SevenNet-0 (machine-learned potential) predicts that IrCo<sub>2</sub>Pt (space group R-3m) has a unit cell volume (hexagonal axes, Z = 3) of 159.4 Å³ and a volume per atom of 13.29 Å³.